Calculated properties

formula	symmetry	case	functional	remark	result
GaInZn2MgO6	Pm, monoclinic	+1.5% biaxial strain in the (001) plane, other dimensions held	PBE0@PBE	doubtful: the step to a band edge, which was taken from another method's bands, may not hold here	theoretical band gap 3.3 eV
amorphous Si3N4	-	S on N's site, mean over sites	HSE06	this method failed its lab check in oxides; a learned potential made the glass; the carrier often lies away from the defect	E(2+/+) - E_VBM 0.15 eV; E_CBM - E(2+/+) 4.06 eV; E(+/0) - E_VBM 2.53 eV; donor ionization energy (+/0) 1.68 eV
PdPtLa2P2	P-6m2, hexagonal	point defect Se_P (next to 3 Pd), 1 in 8	r2SCAN	-	energy of substitution -0.1 eV
ZrHfO4	Pc, monoclinic	F_O–F_O, an ordered alloy	HSE06	-	binding energy E_b ((F_O-F_O)²⁺ from F_O⁺ + F_O⁺, isolated defects minus complex) -0.16 eV
orthorhombic cobalt sulfarsenide (010) with a body-centered tetragonal indium(101) overlayer	-	-	r²SCAN+rVV10	this method failed a lab check: work of separation	ideal work of separation (W_sep) 0.915 J m⁻²
MnSn2SbSe5	Cmc21	-	r²SCAN+rVV10	-	m_e* 0.47 m_e
Y3Cu4Ge4	Immm	-	r2SCAN	-	bulk modulus B_0 106 GPa
KMnCO7P	P2_1, monoclinic	-	r²SCAN+U	-	m_e* 3.40 m_e
InSc6S3	P2_1/m, monoclinic	-	r2SCAN	-	relative change in magnetic moment per unit volumetric strain, (dM/M)/(dV/V) 0.85; B 76.1 GPa
MnYCsBr6	P312, trigonal	-	PBEsol	-	lowest zone-centre optic mode frequency (negative when imaginary) 30.27 cm^-1
CuH10As4O16	P-1, triclinic	-	r²SCAN+rVV10	-	bulk modulus divided by modulus of rigidity 1.72; longitudinal sound velocity 4.44 km/s; S-wave velocity V_S 2.54 km/s; mean sound velocity v_m 2.82 km/s; θ_D 390 K; minimum lattice thermal conductivity 1.1 W/m-K
Li3GaB2O6	P-1, triclinic	at 600 K	r2SCAN	-	lattice thermal conductivity 2.7 W/m-K; isotope-pure lattice thermal conductivity (LTC) 2.8 W/m-K; lattice thermal conductivity at a grain size of 100 nm 2.4 W/m-K; lattice thermal diffusivity (D_lat) 0.76 mm²/s; ρc_v 3.63 MJ/(m³ K); anharmonic phonon line width in % of frequency (heat-capacity-weighted average) 5.9